Simulation summary

Formula & Space group & Theory & Resistivity times mean free path along worst axis [×10⁻¹⁶ Ω m²] \\
\hline
Y$_2$HfTaN$_4$ & P2/m & r²SCAN & 13.6 \\
Sc$_2$Cu$_5$Zn$_{12}$ & R$\bar{3}$m & r²SCAN & 17.1 \\